{"compound": "BiBr2LaO2", "space_group": "P4mm", "method": "r²SCAN+rVV10 shifted to the HSE06 gap", "refractive index perpendicular to the c axis at 589 nm": 2.42, "n (E ∥ c, λ = 589 nm)": 2.29}
{"compound": "In5Sr3", "space_group": "Cmcm", "system": "electron carriers", "method": "HSE06 + SOC", "S at carrier concentration 1e+18 cm⁻³ and T = 900 K [μV K⁻¹]": 19, "S at carrier concentration 1e+19 cm⁻³ and T = 900 K [μV K⁻¹]": 19, "S at carrier concentration 1e+20 cm⁻³ and T = 900 K [μV K⁻¹]": 20, "S at carrier concentration 1e+21 cm⁻³ and T = 900 K [μV K⁻¹]": 28}
{"compound": "HfO4Sn", "space_group": "Cmmm", "method": "r²SCAN", "axial strain ε_a (%) at a volume strain of 1%": 0.40, "per cent change in b-axis length for a unit-cell volume change of 1 per cent": 0.39, "% change in c per 1% change in cell volume": 0.21}
{"compound": "Al0.1875Ga0.8125As/MgS on Ge(110)", "method": "HSE06 + SOC", "remark": "this method failed a lab check: barrier for electrons", "conduction band offset ΔE_c (positive if lower in Al0.1875Ga0.8125As) [eV]": 0.323}
{"compound": "TaNi5", "space_group": "Cmmm", "system": "-1.5% biaxial strain in the (001) plane", "method": "PET-OMat-S (machine-learned potential)", "E(ε) − E(0) [meV atom⁻¹]": 4.753, "average in-plane normal stress (+ tensile, − compressive) [GPa]": -4.444}
{"compound": "hetaerolite (zinc manganite)", "method": "HSE", "electronic part of the relative permittivity (ε_el)": 4.52, "refractive index n": 2.13, "refractive index anisotropy (Δn)": 0.254, "sub-bandgap reflectance": 0.130, "α_el [Å³ per formula unit]": 9.77, "lab value": "refractive index 2.14 (hetaerolite, at 589 nm, along c)"}
{"compound": "Cd2Cu3Si", "space_group": "P4132", "method": "r²SCAN", "bulk modulus B [GPa]": 117}
{"compound": "Sc6TiSe8", "space_group": "Fm-3m", "method": "r²SCAN", "net magnetic moment μ [Bohr magnetons per atom]": 0.0}